compound, symmetry, case, functional, remark, electron mobility along the field by Monte Carlo at 600 K [cm²/(V s)]
Sr3Ga2P4, C2/c, "bands: hse06, direction: fastest, kelvin: 600, field: 100, length: 50, height: 1.0", "ensemble Monte Carlo (on r2SCAN's valleys corrected by HSE06, with an input set by hand)", "with an input chosen by hand, with couplings borrowed from higher states", 56